{"formula": "Eu3FeO6", "sg": "Cmc21", "xc": "r2SCAN+U", "heat of formation [eV/atom]": -2.9}
{"formula": "Y2Nb3Si4", "sg": "P41212", "xc": "r²SCAN", "heat of formation [eV/atom]": -0.9}
{"formula": "Pu2KCl7", "sg": "Cmmm, #65", "xc": "r2SCAN+U", "heat of formation [eV/atom]": -2.4}
{"formula": "Fe9V3O16", "sg": "P1", "xc": "r2SCAN+U", "heat of formation [eV/atom]": -1.8}
{"formula": "B20 RuGe", "xc": "MACE-MPA-0 (a learned potential that was trained on PBE), at its own relaxed structure and not DFT's", "heat of formation [eV/atom]": -0.3}
{"formula": "Pb0.891Mg0.109S", "sg": "Fm-3m, #225", "case": "substitutionally disordered alloy", "xc": "r2SCAN+rVV10", "heat of formation [eV/atom]": -0.8}
{"formula": "Zr6GaN4", "sg": "Cmcm, #63", "xc": "r²SCAN", "heat of formation [eV/atom]": -1.6}
{"formula": "DyCsTe4", "sg": "P4/nbm, #125", "xc": "r2SCAN+rVV10", "heat of formation [eV/atom]": -1.1}
{"formula": "MnCsICl6", "sg": "C2, #5", "xc": "r2SCAN+U+rVV10", "heat of formation [eV/atom]": -1.1}
{"formula": "InCuTi", "sg": "P63/mmc, #194", "xc": "HSE", "heat of formation [eV/atom]": -0.1}
{"formula": "MgIn5O8", "sg": "F-43m", "xc": "SevenNet-0 (machine-learned potential)", "heat of formation [eV/atom]": -1.7}
{"formula": "EuMn2As2", "sg": "P-3m1", "xc": "HSE", "remark": "not the ground state; doubtful", "heat of formation [eV/atom]": -0.9}
{"formula": "BeMg3TeS3", "sg": "Amm2", "xc": "r²SCAN", "heat of formation [eV/atom]": -1.3}
{"formula": "BaTcO4", "sg": "I41/a", "xc": "r²SCAN", "heat of formation [eV/atom]": -2.3}
{"formula": "Ga2NiCa", "sg": "Cmcm, #63", "xc": "HSE", "remark": "doubtful: it includes the strain energy of another functional's geometry", "heat of formation [eV/atom]": -0.5}
{"formula": "GeO2", "sg": "Pbcn, #60", "experiment": "GeO2 (phase not stated): formation enthalpy -1.917 eV/atom (298 K)", "xc": "r²SCAN", "heat of formation [eV/atom]": -1.8}
{"formula": "Au2Te3Se", "sg": "P-1, #2", "xc": "r2SCAN+rVV10", "heat of formation [eV/atom]": 0.0}
{"formula": "ZrHf2CN", "sg": "R3m, #160", "xc": "PET-MAD-S 1.6 (machine-learned potential)", "heat of formation [eV/atom]": -1.3}
{"formula": "Ba6Ti4O15", "sg": "P4/nmm, #129", "xc": "r2SCAN+rVV10", "heat of formation [eV/atom]": -3.3}
{"formula": "LiMnO5P", "sg": "P-1, #2", "xc": "r2SCAN+U", "heat of formation [eV/atom]": -2.3}
{"formula": "Al4V5", "sg": "I4/mmm, #139", "xc": "r²SCAN", "heat of formation [eV/atom]": -0.2}
{"formula": "HgCd2MgSe4", "sg": "P3m1, #156", "xc": "HSE", "heat of formation [eV/atom]": -0.8}
{"formula": "Rh2IrIn4", "sg": "R-3m", "xc": "r²SCAN", "heat of formation [eV/atom]": -0.4}
{"formula": "Mg2EuSb2", "sg": "P-3m1, #164", "xc": "r2SCAN+rVV10", "heat of formation [eV/atom]": -0.9}